With rev-vdW-DF2, we obtain for BiS2 in C2/m a cell volume (24 atoms) of 576.0 Å³.

Calculations on LaGdCu₂O₂S₂ in P4mm with r2SCAN yield a cell volume (Z = 1) of 129.4 Å³.

Calculations on rock-salt VN in Fm-3m with LAK yield a cell volume of 74.08 Å³ and a number of atoms in the cell of 8.

With r2SCAN, we obtain for SrSmNiO₄ in I4mm a cell volume (Z = 2) of 173.3 Å³.

Calculations on MgCuAs in P4/nmm with rMS-RPBEl yield a cell volume of 99.80 Å³ and a number of atoms in the cell of 6.

With vdW-DF2, we obtain for Ti₄AuIn₃ in P4/mmm a cell volume of 160.3 Å³ and a number of atoms in the cell of 8.

With r2SCAN-L, we obtain for Zn₂PtAg in P4/mmm a cell volume (Z = 1) of 61.14 Å³ and a volume per atom of 15.28 Å³.

With rev-vdW-DF2, we obtain for NbSn2Se3S3 in R3 a cell volume (hexagonal axes) of 660.3 Å³ and a number of atoms in the cell of 27.

With r2SCAN, we obtain for LaCuZn₄ in P6̄m2 a cell volume of 104.0 Å³ and a number of atoms in the cell of 6.

With r2SCAN, we obtain for Gd2CuO4 in Cmce a cell volume (Z = 4) of 360.6 Å³.

With r2SCAN, we obtain for Sc2CoAgSn2 in P3m1 a cell volume of 120.4 Å³, a number of atoms in the cell of 6 and a volume per atom of 20.06 Å³.

With PET-OMAD-S (machine-learned potential), we obtain for K₂PbSeTe in P2₁/m a cell volume (10 atoms) of 402.2 Å³.

Calculations on CuMo in P4/mmm with PBE yield a cell volume (Z = 1) of 27.83 Å³ and a volume per atom of 13.91 Å³.

With r2SCAN+rVV10, we obtain for CsC₅ in Cmmm a cell volume of 316.8 Å³ and a number of formula units Z of 4.

Calculations on LaPdSn2 in Cmcm with PET-OMAD-S (machine-learned potential) yield a cell volume (Z = 4) of 392.4 Å³.

With PBE+U, we obtain for BaSrCoF₆ in Aea2 a cell volume (36 atoms) of 610.9 Å³.

With PBEsol, we obtain for PdGe (palladium monogermanide) in Pmma a cell volume (Z = 2) of 71.02 Å³.

Calculations on Cs₂LiHgBr₅ in Cmc2₁ with r2SCAN+rVV10 yield a cell volume of 1279 Å³ and a number of atoms in the cell of 36.

Calculations on Ba₂GeSe₂S₂ in P2₁/m with r2SCAN yield a cell volume of 415.4 Å³ and a number of formula units Z of 2.

Calculations on PdNi₃SiGe₃ in Pm with PBE yield a cell volume of 113.8 Å³, a number of formula units Z of 1 and a volume per atom of 14.23 Å³.

Calculations on Fe₂Mo in P6₃/mmc with EAM (force field) yield a cell volume (Z = 4) of 157.7 Å³.

With r2SCAN, we obtain for YAuF6 in C2/c a cell volume of 500.2 Å³, a number of atoms in the cell of 32 and a volume per atom of 15.63 Å³.

With PET-OMat-S (machine-learned potential), we obtain for Ge3Si5 in Pm a cell volume of 344.8 Å³ and a number of formula units Z of 2.

Calculations on Rb₂Li₂ZnCdSe₄ in C222 with r2SCAN+D3(BJ)-ATM yield a cell volume (20 atoms) of 502.7 Å³.

Calculations on Na₄H₂O₂BrCl in Pm with OFR2 yield a cell volume (10 atoms) of 153.2 Å³.

Calculations on Ti₃AlGe in Pm3̄m with r2SCAN yield a cell volume (5 atoms) of 100.8 Å³.

With r2SCAN+U+rVV10, we obtain for MnMoBr5 in C2/m a cell volume (Z = 4) of 849.5 Å³.

Calculations on Rb₂TeCl₃I₃ in R3m with PBEsol yield a cell volume (hexagonal axes) of 1024 Å³ and a number of atoms in the cell of 27.

Calculations on K₂LiV₃O₉ in Pna2₁ with r2SCAN+U yield a cell volume of 927.6 Å³ and a number of atoms in the cell of 60.

With MACE-MPA-0 (machine-learned potential), we obtain for BaVNiP2 in I-4m2 a cell volume (10 atoms) of 196.3 Å³.

Calculations on Zn₂TiGeO₆ in R3 with PBE0+SOC yield a cell volume (hexagonal axes) of 294.4 Å³ and a number of atoms in the cell of 30.

With HSE06, we obtain for BaZn₂Si in R3̄m a cell volume (hexagonal axes, 12 atoms) of 288.6 Å³ and a volume per atom of 24.05 Å³.